Calculated properties

At the r2SCAN level, Ca2AuCuP2 (P-6m2) (+1% biaxial strain in the (10-10) plane, other dimensions held) shows an electronic DOS in a window of about ±0.2 eV centered on the Fermi energy of 0.172 states/eV per atom, a strain energy of 2.094 meV per atom and an average in-plane normal stress (+ tensile, − compressive) of 1.670 GPa.
According to r2SCAN, the (211) surface of TiTaAl2 (P4/mmm) has a workfunction of 4.12 eV.
At the r2SCAN level, Ti2W (P21/m) shows a ⟨q_Bader⟩(Ti) of 0.72 e and a ⟨q_Bader⟩(W) of -1.44 e.
According to PBEsol+DMFT at 600 K with a fixed double counting, ZrCo5 (F-43m) (double counting: fixed, bands: pbesol, kelvin: 600) has a magnetic-ion share of the DMFT DOS at the gap edge where that share is smaller (0 if gapless or if a wide band sets the gap) of 0.00 %.